{"formula": "PbGa2", "sg": "I4/mmm", "xc": "r²SCAN", "average volume per atom [Å³/atom]": 23}
{"formula": "CsCoAsCl6", "sg": "C2", "xc": "r²SCAN+U+rVV10", "site-projected magnetic moment of Co [Bohr magnetons]": 2.68}
{"formula": "SrLa4Te5", "sg": "I4/mmm", "xc": "r²SCAN+rVV10", "Sr 4d PDOS at E_F (states/eV/Sr atom)": 0.28, "La 5d PDOS at E_F (states/eV/La atom)": 1.02, "La 4f PDOS at E_F (states/eV/La atom)": 0.24, "Te 5s PDOS at E_F (states/eV/Te atom)": 0.003, "Te 5p PDOS at E_F (states/eV/Te atom)": 0.069}
{"formula": "Pb(111) on TaN(10−10) (tungsten carbide structure)", "xc": "r²SCAN+rVV10", "work of separation (WoS) [J/m²]": 0.91, "work of adhesion (capped at twice the metal surface energy) [J/m²]": 0.91, "Young–Dupré contact angle [°]": 16, "film–substrate separation [Å]": 2.58}